Computed values

PET-OMat-S (machine-learned potential) gives Fe6In2SnPb3 (Imm2) (remark: not the ground state) a unit cell volume of 462.0 Å³ and a number of formula units Z of 2.
r2SCAN+rVV10 gives Al3 Lu1 Se6 (P622, #177) a unit cell volume (Z = 2) of 690.8 Å³.
SevenNet-l3i5 (machine-learned potential) gives N2 O1 Si1 Ti1 (Cc, #9) a volume of the unit cell (Z = 4) of 288.4 Å³.
DFT (LDA) gives VZn5 (Cmmm) a unit cell volume of 153.0 Å³ and a number of atoms in the cell of 12.
DFT (r2SCAN) predicts that LaInAl3 (I4mm) has a unit cell volume of 226.9 Å³, a number of atoms in the cell of 10 and a volume per atom of 22.69 Å³.
r2SCAN+rVV10 gives Au1 Pt7 Sb16 (R-3, #148) a unit cell volume (hexagonal axes, 72 atoms) of 1652 Å³ and a volume per atom of 22.95 Å³.
DFT (LDA) predicts that Au2 Sn1 Ti1 (P4/mmm, #123) has a cell volume V (4 atoms) of 69.73 Å³ and a volume per atom of 17.43 Å³.
DFT (r2SCAN) predicts that Bi1 F1 S1 (P6_3mc, #186) has a volume of the conventional unit cell of 130.6 Å³ and a number of atoms in the cell of 6.
rVV10 gives Lu2PbCl2 (R-3m) a cell volume V (hexagonal axes) of 415.0 Å³ and a number of atoms in the cell of 15.
DFT (r2SCAN) gives Ru1 Zr3 (P4/mmm, #123) a volume of the unit cell of 80.52 Å³ and a number of atoms in the cell of 4.
rVV10 gives C10H4P2S2 (P21/c) a cell volume (Z = 2) of 427.1 Å³.
hybrid DFT (HSE06) predicts that NaS (C2/m) has a unit cell volume of 169.6 Å³, a number of atoms in the cell of 8 and a volume per atom of 21.20 Å³.
DFT (r2SCAN) gives Ca2MgPd2 (C2/c) a unit-cell volume of 456.6 Å³ and a number of atoms in the cell of 20.
hybrid DFT (HSE06) predicts that Y2VMoO6 (P21/c) has a unit cell volume (Z = 2) of 232.6 Å³.
SG4 gives BaTl2MoWO8 (R3m) a volume of the unit cell (hexagonal axes, 39 atoms) of 698.4 Å³ and a volume per atom of 17.91 Å³.
PET-OMat-S (machine-learned potential) gives SrNiSnPb2 (I4mm) a unit cell volume (10 atoms) of 272.1 Å³.
hybrid DFT (HSE06) predicts that Rb2LiSbCl6 (Fm-3m) has a cell volume of 1136 Å³ and a number of formula units Z of 4.
DFT-PBEsol predicts that O2 Pb1 Sn1 Te1 (I4mm, #107) has a unit cell volume (10 atoms) of 192.8 Å³.
PET-OMAD-S+D3(BJ) (machine-learned potential) predicts that Ba1 O6 Sr1 Zr2 (P4/mmm, #123) has a unit cell volume of 140.8 Å³ and a number of atoms in the cell of 10.
rMS-RPBEl predicts that Mo1 Pd3 (P6_3/mmc, #194) has a volume of the conventional unit cell of 118.3 Å³ and a number of formula units Z of 2.
HISS gives NbO2F (niobium dioxyfluoride) (Imma, #74) a cell volume V of 238.1 Å³ and a number of formula units Z of 4.
DFT (r2SCAN) gives Co1 Y1 (R-3m, #166) a unit cell volume (hexagonal axes) of 274.7 Å³ and a number of formula units Z of 6.
DFT (r2SCAN) gives Ca2 Mg6 Y1 (P6/mmm, #191) a cell volume of 252.3 Å³, a number of atoms in the cell of 9 and a volume per atom of 28.03 Å³.
DFT (r2SCAN) gives LuPS (Pnma) a cell volume of 221.0 Å³, a number of atoms in the cell of 12 and a volume per atom of 18.42 Å³.
r2SCAN+U predicts that Ba1 Co2 O5 Ru1 (Cm, #8) has a unit cell volume (72 atoms) of 938.9 Å³.
DFT-PBE predicts that Al8 Fe4 La1 (I4/mmm, #139) has a cell volume (26 atoms) of 394.2 Å³.
PET-OMat (a learned potential that was trained on PBE), at its own relaxed structure and not DFT's predicts that hafnium nickel tin half-Heusler has a volume of the conventional unit cell of 227.3 Å³, a number of formula units Z of 4 and a volume per atom of 18.94 Å³.
r2SCAN+rVV10 gives Al2 Hf1 O6 Sr1 (R32, #155) a volume of the conventional unit cell (hexagonal axes) of 302.8 Å³ and a number of atoms in the cell of 30.
DFT (r2SCAN) predicts that B20 RuGe (P2_13, #198) has a unit cell volume (8 atoms) of 114.6 Å³.
DFT-PBE predicts that N3 Ta2 W1 (P-6, #174) has a cell volume V (Z = 1) of 68.27 Å³ and a volume per atom of 11.38 Å³.
HSEsol gives Ge1 Ta2 (I4/mcm, #140) a unit-cell volume of 196.5 Å³ and a number of formula units Z of 4.
DFT (r2SCAN) predicts that RbAgSnBi2 (I4mm) has a cell volume of 323.5 Å³ and a number of atoms in the cell of 10.